Formula & Space group & Theory & Result \\
\hline
Ag2InGaSeTe3 & P1 & PBEsol & unit cell volume 239.2 Å³; number of formula units Z 1 \\
CoHg8As7P8 & P1 & r2SCAN & cell volume V 583.0 Å³; number of atoms in the cell 24 \\
Ru$_{3}$As$_{2}$ & No. 10 & r²SCAN+rVV10 & unit-cell volume (75 atoms) 1140 Å³ \\
SrCu4As2 & R-3m & r2SCAN & unit cell volume (hexagonal axes) 352.8 Å³; number of formula units Z 3 \\
Hg$_{2}$Tl$_{7}$ & No. 12 & r2SCAN & cell volume V (18 atoms) 526.1 Å³ \\
Re4S3Se5 & P3m1 & r²SCAN+rVV10+SOC & unit cell volume 234.5 Å³; number of atoms in the cell 12 \\
Ca$_{2}$(O$_{2}$)F$_{2}$ & No. 194 & r²SCAN+rVV10 & volume of the unit cell (12 atoms) 162.1 Å³ \\
Ti2MoTe6 & C2/m & vdW-DF-C09 & unit cell volume (18 atoms) 461.0 Å³ \\
ScY$_{2}$Al$_{2}$N$_{5}$ & No. 160 & PBEsol & unit cell volume (hexagonal axes) 421.8 Å³; number of formula units Z 3 \\
GaAl5N5P & P3m1 & PET-OMAD-S (machine-learned potential) & unit-cell volume (12 atoms) 141.2 Å³ \\
GaAl2P3 & P3m1 & AM05 & unit cell volume 122.4 Å³; number of atoms in the cell 6 \\
Cl4 F2 K2 U1 & P-1 & r²SCAN+U & cell volume V 231.7 Å³; number of atoms in the cell 9 \\